First-principles data

Compound	Space group	Functional	Result
Ta2TiC3	P-3m1	PET-MAD-S 1.6 (machine-learned potential)	cell volume (6 atoms) 64.80 Å³; volume per atom 10.80 Å³
Ti4NiPd	Cmmm	r²SCAN	cell volume (Z = 2) 182.8 Å³; volume per atom 15.24 Å³